[r²SCAN+rVV10] monoclinic C16H10ClN3O2Zn (P2_1/m): elastic constant (C46) = -5.1 GPa
[r2SCAN] orthorhombic Ba4PdZn3 (Pmm2): superconducting gap = 0.26 meV, gap spread = 40 %, London penetration depth = 100 nm, coherence length = 150 nm, Sommerfeld coefficient with phonon enhancement = 29 mJ/(K² mol of formula units), states of both spins at Fermi level = 0.88 per eV per atom
[r²SCAN+rVV10] monoclinic K3La2CeSe6 (C2/m): electrons per atom (filled shells, K 3p) = 6.0, band centre from the valence band top (filled shells, K 3p) = -14.28 eV, electrons per atom (filled shells, La 5d) = 1.7, electrons per atom (filled shells, La 4f) = 0.2, band centre from the valence band top (filled shells, La 4f) = -2.07 eV, electrons per atom (filled shells, Ce 5d) = 1.7
[r2SCAN] hexagonal LaRhCu (P-6m2): mean interband ε2 from 800 to 2500 nm = 24